Calculated properties

Within DFT-r2SCAN, Pd2AuGa2 (P4/mbm) is found to have an absorption cross section per unit volume of a small sphere in water from 400 to 700 nm of 18 μm²/μm³ and an absorption cross section per unit volume of a small sphere in water from 700 to 1350 nm of 6.7 μm²/μm³.
Ca₃Cu₂O₅ (Immm) was studied in DFT-r2SCAN, where its bulk modulus K equals 129 GPa.